Calculated properties

Crystal, Space group, System, Theory, Energy of cleavage [J m-2]
2H-WSSe, -, "atomically thin sheet, layer count 1", PET-OMAD-S+D3(BJ) (machine-learned potential), 0.9
monoclinic Sn2MoS6, C2/m, "atomically thin sheet, layer count 1", rev-vdW-DF2, 0.3
Sb2STe2, R3m, "sheet, 1 layer", PBE+D3(BJ), 0.5
Ga2TeS, R3m, "sheet, 4 layers", PET-OMat-S+D3(BJ) (machine-learned potential), 0.3
rhombohedral Tl2O, R-3m, "atomically thin sheet, 2 layers thick", PBE+D3(BJ), 0.4
In2GaSe3, P1, "sheet, 2 layers", PBE+D3(BJ), 0.3
BN, Fmm2, "sheet, 4 layers", rev-vdW-DF2, 0.4
orthorhombic Sn3MgO4, Pmm2, "atomically thin sheet, layer count 1", SevenNet-l3i5+D3(BJ) (machine-learned potential), 0.4